First-principles data

| compound | space group | case | functional | result |
|---|---|---|---|---|
| monoclinic Pb<sub>2</sub>Ti<sub>3</sub>O<sub>8</sub> | C2/m | +0.5% equibiaxial strain in (010) | r2SCAN | average volume per atom 14.0 Å^3/atom |
| orthorhombic TaMn<sub>12</sub> | Fmm2 | - | r2SCAN | ħω_p 1.71 eV; root-mean-square Fermi velocity 1.52 ×10⁵ m/s; electrical resistivity times electron MFP 28.1 ×10⁻¹⁶ Ω m²; lowest plasma frequency ω<sub>p</sub> 1.12 eV; largest principal plasma frequency 2.09 eV; ρλ product along the best axis 18.8 ×10⁻¹⁶ Ω m² |
| orthorhombic Sr<sub>9</sub>Y<sub>2</sub>O<sub>12</sub> | Cmmm | - | r2SCAN+rVV10 | average volume per atom 17.1 Å^3/atom |
| tetragonal ScNiRhSi<sub>3</sub> | I4/mmm | - | r2SCAN | real part of the dielectric constant at a wavelength of 633 nm -0.84; imaginary part of the relative permittivity at 633 nm 19 |
| trigonal Ga<sub>3</sub>SbN<sub>3</sub>As | P3m1 | - | PBEsol | softest optical mode frequency at q = 0 (negative if unstable) 37.70 cm⁻¹ |
| cubic Y<sub>3</sub>Au<sub>3</sub>Sb<sub>4</sub> | I-43d | - | strained cells' levels (r2SCAN, without spin-orbit coupling) | conduction-band deformation potential 1.2 eV |
| RbAuThTe3 | Cmcm | - | r2SCAN+rVV10 | Rb-site V<sub>zz</sub> -0.37 ×10²¹ V/m²; magnitude of C<sub>Q</sub>(Rb) 1.20 MHz; position of the highest-frequency peak in the rubidium NQR spectrum 0.625 MHz; Th-site V<sub>zz</sub> 8.82 ×10²¹ V/m²; (V<sub>xx</sub> − V<sub>yy</sub>)/V<sub>zz</sub> at the Th site 0.36 |
| tetragonal La<sub>5</sub>PdZn<sub>4</sub> | P4/mmm | - | r2SCAN | ratio of absorption cross-section to particle volume for a small sphere suspended in water at wavelengths of 400 to 700 nm 21 μm²/μm³; ratio of absorption cross-section to particle volume for a small sphere suspended in water at wavelengths of 700 to 1350 nm 5.4 μm²/μm³ |
| SnTaS2 | P63/mmc | (10-10) surface, ending in Ta over Sn2S4 | r2SCAN | surface energy σ 0.98 J/m² |
| CaAuAl | Pnma | - | r2SCAN | electrical resistivity along the a axis at 300 K 27 uOhm cm; ρ<sub>b</sub>(300 K) 16 uOhm cm; ρ (I ∥ c) at 300 K 18 uOhm cm |
| rhombohedral SrNiF<sub>6</sub> | R-3m | at p = 16 GPa | HSE06+BSE | E<sub>opt</sub> (first bright exciton) 3.125 eV |
| LiLuS2 | R-3m | - | PBEsol | directionally averaged long-wavelength refractive index 2.514; n<sub>e</sub> − n<sub>o</sub> -0.263 |